GGA-PBEsol predicts that trigonal TaNbC [P3m1, No. 156] has a volume of the conventional unit cell (3 atoms) of 41.09 Å³.
GGA-PBEsol predicts that xenotime-type ScPO$_{4}$ has a volume of the conventional unit cell of 250.5 Å³ and a number of formula units Z of 4.
vdW-DF-C09 predicts that cubic Pt$_{7}$In [Fm$\bar{3}$m, No. 225] has a unit cell volume (32 atoms) of 500.2 Å³ and a volume per atom of 15.63 Å³.
r2SCAN meta-GGA gives tetragonal TaCu$_{2}$In [P4/mmm, No. 123] a cell volume (Z = 1) of 62.22 Å³.
r2SCAN+U+rVV10 gives rhombohedral Na$_{2}$V$_{3}$Br$_{8}$ [R$\bar{3}$m, No. 166] a cell volume (hexagonal axes) of 1051 Å³ and a number of formula units Z of 3.
RPBE predicts that tetragonal Fe$_{2}$As [P4/nmm, No. 129] has a unit cell volume (Z = 2) of 82.50 Å³.
r2SCAN+rVV10 predicts that rhombohedral BaThSb$_{2}$ [R$\bar{3}$m, No. 166] has a unit cell volume (hexagonal axes, Z = 3) of 449.8 Å³ and a volume per atom of 37.48 Å³.
r2SCAN meta-GGA gives tetragonal Cs$_{2}$GeI$_{4}$ [I4/mmm, No. 139] a volume of the unit cell of 668.1 Å³, a number of atoms in the cell of 14 and a volume per atom of 47.72 Å³.
r2SCAN meta-GGA gives hexagonal IrCuGa [P$\bar{6}$m2, No. 187] a conventional cell volume of 39.69 Å³ and a number of formula units Z of 1.
HSE06 hybrid DFT gives trigonal SrLaIr$_{2}$P$_{2}$ [P$\bar{3}$m1, No. 164] a volume of the conventional unit cell (6 atoms) of 126.7 Å³.
GGA-PBE predicts that trigonal CoNi$_{7}$Si$_{4}$ [P$\bar{3}$m1, No. 164] has a unit-cell volume (12 atoms) of 131.6 Å³.
MACE-MPA-0 (machine-learned potential) predicts that monoclinic Zr$_{4}$TiCrN$_{6}$ [C2/m, No. 12] has a cell volume (Z = 2) of 276.9 Å³.
CHGNet 0.3.0 (machine-learned potential) predicts that monoclinic Hf$_{4}$CN$_{3}$ [C2/m, No. 12] has a conventional cell volume of 190.5 Å³ and a number of formula units Z of 2.
EAM (force field) gives Co2Cu2Al [Imm2] (remark: doubtful: it relaxed to a cell whose proportions differ from the given one's by over 8%) a cell volume V of 124.9 Å³, a number of formula units Z of 2 and a volume per atom of 12.49 Å³.
PET-OMat-S (machine-learned potential) predicts that rock-salt HfN [Fm$\bar{3}$m, No. 225] has a unit cell volume of 93.20 Å³ and a number of atoms in the cell of 8.
MEAM (force field) predicts that Mn5Ni [Amm2] has a unit cell volume of 146.8 Å³, a number of formula units Z of 2 and a volume per atom of 12.24 Å³.